DFT results

Within r2SCAN meta-GGA, a neutral vacant Pd site in hexagonal Mg-Pd-Ga compound MgPdGa (space group P-62m, No. 189) (Wyckoff 2d, x = 1/3, y = 2/3, z = 0.5, palladium-rich growth) is found to have a formation energy of 1.87 eV.